compound & space group & theory & DMC atomization energy per atom [eV/atom] \\
\hline
K3HSe2O8 & C2/c & diffusion Monte Carlo on cohesion (with LDA's fixed nodes) & 3.70 \\